First-principles data

We ran r2SCAN on B1 ZnO and found that its ε_elec from r2SCAN is 4.73. When ZnO (P63mc) is measured, the electronic permittivity is 3.7 (optical frequencies).
When YAgTe2 [P-42_1m] is calculated with r2SCAN, the ε_elec from r2SCAN is 9.56.
When LaTiSbO6 [P312] is calculated with r2SCAN, the ε_elec from r2SCAN is 4.24.
When Ag2CdSiSeS3 [Cm] is calculated with r2SCAN, the ε_elec from r2SCAN is 6.16.
When Tl2GeO3 [Cmc2_1] is calculated with r2SCAN, the ε_elec from r2SCAN is 4.87.
We ran r2SCAN on BeB2S4 [I-4] and found that its ε_elec from r2SCAN is 6.05.
We ran r2SCAN on CaFe2O4-type SrY2O4 and found that its ε_elec from r2SCAN is 3.87.
We ran r2SCAN on TeSe [P3_221] and found that its ε_elec from r2SCAN is 15.52.